Calculations on Hf6CrTe2 (#189) with DFT (r2SCAN) yield a N(EF) of 0.57 per eV per atom.

With DFT (r2SCAN), we obtain for Nb2RuB2 (#128) a N(EF) of 0.54 per eV per atom.

With DFT (r2SCAN), we obtain for ordered CaIr2Ge0.5Si1.5 (#115) a N(EF) of 0.43 per eV per atom.

With DFT (r2SCAN), we obtain for LaScIn6 (#123) a N(EF) of 0.52 per eV per atom.

With r²SCAN+rVV10, we obtain for ZrI2Br (#63) a N(EF) of 0.14 per eV per atom.

Calculations on Cr3PtP4 (#6) with DFT (r2SCAN) yield a N(EF) of 0.41 per eV per atom.

Calculations on Li3Au (Fm-3m) with DFT (r2SCAN) yield a N(EF) of 0.30 per eV per atom.

Calculations on Zr8Pd3Zn (P4/mmm) with DFT (r2SCAN) yield a N(EF) of 0.59 per eV per atom.

Calculations on Mg4Au2In (#166) with DFT (r2SCAN) yield a N(EF) of 0.34 per eV per atom.

Calculations on Zr12InAl3 (P4/mmm) with DFT (r2SCAN) yield a N(EF) of 0.69 per eV per atom.

With DFT (r2SCAN), we obtain for TiMnPd2 (#139) a N(EF) of 0.41 per eV per atom.

With DFT (r2SCAN), we obtain for FePd3 (#194) a N(EF) of 0.45 per eV per atom.

Calculations on Y2AgAl3 (#69) with DFT (r2SCAN) yield a N(EF) of 0.57 per eV per atom.

With DFT (r2SCAN), we obtain for Ca5YAu6 (#71) a N(EF) of 0.60 per eV per atom.

With DFT (r2SCAN), we obtain for SrNiGeN (#129) a N(EF) of 0.30 per eV per atom.

With DFT (r2SCAN), we obtain for Sc2InC MAX phase a N(EF) of 0.26 per eV per atom.